intermetallic PtK₂ (space group Fm-3m, #225) | rSCAN | conventional cell volume 432.2 Å³ | number of formula units Z 4